formula & symmetry & theory & valence band DOS mass [m₀] & effective density of states at the valence band edge at 300 K [cm⁻³] & energy separation between the two highest valence bands [eV] \\
\hline
C$_4$H$_{14}$CdCl$_4$N$_2$ & P2$_1$/c & r2SCAN+rVV10 & 5.0 & 2.8e+20 & 0.00 \\